Calculated properties

r2SCAN meta-GGA predicts that NbRhGe (space group Pnma) has a net magnetic moment of 0.00 μB/formula unit.
r2SCAN+rVV10 gives NbSbSe4 (space group P-6m2, #187) (remark: the magnetic order is undecided) a net magnetic moment of 0.94 μB/formula unit.
r2SCAN meta-GGA gives Sr4S3 (space group P-3m1, #164) a net magnetic moment of 0.00 μB/formula unit.
LDA (VWN) gives NiPtCo6 (space group Pmm2, #25) (remark: another spin order may be lower) a net magnetic moment of 10.75 μB/formula unit.